{"formula": "HgBeAl2Te5", "sg": "P1", "xc": "DFT-r2SCAN", "volume of the unit cell (Z = 1) [Å³]": 274.2, "volume per atom [Å³]": 30.47}
{"formula": "BaSrI4", "sg": "Pca21", "xc": "HSEsol", "unit-cell volume [Å³]": 1036, "number of formula units Z": 4}
{"formula": "Ca2ScBiO6", "sg": "R-3", "xc": "DFT-r2SCAN", "conventional cell volume (hexagonal axes) [Å³]": 395.2, "number of atoms in the cell": 30}
{"formula": "LaScTaNbO8", "sg": "I-4", "xc": "DFT-PBE", "conventional cell volume [Å³]": 307.4, "number of formula units Z": 2}
{"formula": "Ba2SnTiO6", "sg": "Amm2", "xc": "DFT-PBE", "volume of the conventional unit cell [Å³]": 283.7, "number of formula units Z": 2, "volume per atom [Å³]": 14.18}
{"formula": "Sc3Rh4Al", "sg": "R-3m", "xc": "DFT-r2SCAN", "volume of the unit cell (hexagonal axes) [Å³]": 375.8, "number of atoms in the cell": 24}
{"formula": "LiMg2GaSe4", "sg": "I-4", "xc": "DFT-HSE06", "conventional cell volume [Å³]": 396.8, "number of formula units Z": 2, "volume per atom [Å³]": 24.80}
{"formula": "SrScHf2N4", "sg": "C2/m", "xc": "DFT-r2SCAN", "unit cell volume (16 atoms) [Å³]": 206.4}